DFT results

Formula; Method; Remark; Valence band lineup (film measured from the substrate) [eV]; Conduction band lineup (film measured from the substrate) [eV]
SnSe(010) [Cmcm]/cubic Si(110) heterojunction, lattice match 2; r²SCAN+rVV10 with HSE06 band edges; -; 0.307; -0.319
cubic SrS(100)/cubic Y2O3(110) heterojunction; r²SCAN+rVV10 with HSE06 band edges; -; 1.31; -0.953
tetragonal InGaAs2(100) [zincblende (110)]/orthorhombic CaSnO3(001) heterojunction; r²SCAN+rVV10 with HSE06 band edges; -; 3.68; 0.04
cubic ZnSe(100)/tetragonal Ga2AsP(001) [zincblende (100)] heterojunction, lattice match 4; HSE06 hybrid DFT; not checked against measurements; -0.40; 0.18